First-principles data

ScZr5Al6 (space group Immm) by DFT-r2SCAN -> bare Drude plasma energy 4.03 eV, lowest bare plasma energy over all polarisations 3.66 eV, position of the lowest plasmon resonance 16.03 eV, fraction of incident sunlight absorbed by an opaque specimen 44 %, visible transmittance T_vis at a film thickness of 10 nm 27 %, width of the hyperbolic region 0.00 eV
La4SnTe3 (space group I4/mmm) by r2SCAN+rVV10 -> bare Drude plasma energy 3.56 eV, lowest bare plasma energy over all polarisations 3.40 eV, fraction of incident sunlight absorbed by an opaque specimen 62 %, visible transmittance T_vis at a film thickness of 10 nm 48 %, ⟨ε_2^inter⟩ (800–2500 nm) 5.6
Sc4Rh12P (space group Im-3m) by DFT-r2SCAN -> bare Drude plasma energy 4.16 eV, position of the lowest plasmon resonance 10.07 eV, LSPR quality factor −ε′/ε″ (λ = 633 nm) 0.23, fraction of incident sunlight absorbed by an opaque specimen 36 %, visible transmittance T_vis at a film thickness of 10 nm 24 %, ⟨ε_2^inter⟩ (800–2500 nm) 52
La6Co2Pd (space group P-31m) by r2SCAN+rVV10 -> bare Drude plasma energy 3.00 eV, lowest bare plasma energy over all polarisations 2.86 eV, position of the lowest plasmon resonance 10.50 eV, LSPR quality factor −ε′/ε″ (λ = 633 nm) 0.13, fraction of incident sunlight absorbed by an opaque specimen 40 %, visible transmittance T_vis at a film thickness of 10 nm 27 %